DFT results

r2SCAN predicts that orthorhombic Pd<sub>3</sub>Bi (space group Pmma, orthorhombic) has a real part of the relative permittivity at 633 nm of -6.9 and an imaginary part of the dielectric function at 633 nm of 22.
r2SCAN + SOC gives mobile holes (h⁺) in tetragonal BeAl<sub>2</sub>SiN<sub>4</sub> (space group I-42m, tetragonal) a maximum PF/τ at 300 K of 51 ×10¹⁰ W/(m K² s), a maximum PF/τ at 600 K of 100 ×10¹⁰ W/(m K² s) and a maximum PF/τ at 900 K of 120 ×10¹⁰ W/(m K² s).